[r²SCAN] InY2AlN4 in I-4: volume = 15.3 Å³ per atom
[r²SCAN] Au2ZnAl in Fm-3m: shear modulus = 17 GPa, Young's modulus = 48 GPa